compound  symmetry  system  functional  result
triclinic C5H5NTe3  P-1, #2  -  rVV10  lowest optical phonon frequency at Γ (imaginary shown as negative) 22.25 cm-1
orthorhombic germania  Ama2, #40  -  DFT (PBEsol)  lowest optical phonon frequency at Γ (imaginary shown as negative) 26.63 cm-1
orthorhombic Cu2SiSe3  Imm2, #44  -  DFT (PBEsol)  lowest optical phonon frequency at Γ (imaginary shown as negative) 51.74 cm-1
rhombohedral thulium silver telluride (TmAgTe2)  R-3m, #166  -  MACE-MPA-0 (machine-learned potential)  lowest optical phonon frequency at Γ (imaginary shown as negative) 25.11 cm-1
hexagonal Y3RhAl3Sn2 intermetallic  P-62m, #189  -  HSE06 hybrid DFT  lowest optical phonon frequency at Γ (imaginary shown as negative) 112.4 cm-1
tetragonal TiTaCu intermetallic  P4/nmm, #129  at 3 GPa  HSE06 hybrid DFT  lowest optical phonon frequency at Γ (imaginary shown as negative) 105.0 cm-1
tetragonal calcium lead telluride (Ca4PbTe5)  I4/mmm, #139  at 2 GPa  r2SCAN meta-GGA  lowest optical phonon frequency at Γ (imaginary shown as negative) 29.07 cm-1; ⟨ε∞⟩ 8.665; mean long-wavelength refractive index 2.944
In2GaBAs4  Pmm2  -  DFT (PBEsol)  lowest optical phonon frequency at Γ (imaginary shown as negative) 52.48 cm-1
tetragonal strontium gold oxide (SrAu2O2)  I41/amd, #141  -  r2SCAN meta-GGA  lowest optical phonon frequency at Γ (imaginary shown as negative) -97.22 cm-1
rhombohedral Al4BAs3Sb2  R3m, #160  at 0.5 GPa  r2SCAN meta-GGA  lowest optical phonon frequency at Γ (imaginary shown as negative) 43.16 cm-1
trigonal CdHgSeTe  P3m1, #156  -  r2SCAN meta-GGA  lowest optical phonon frequency at Γ (imaginary shown as negative) 19.56 cm-1
W4TiC5  Amm2  -  DFT (PBEsol)  lowest optical phonon frequency at Γ (imaginary shown as negative) 145.5 cm-1; total EPC strength λ 0.706; conduction-electron mean free path at room temperature 3.032 nm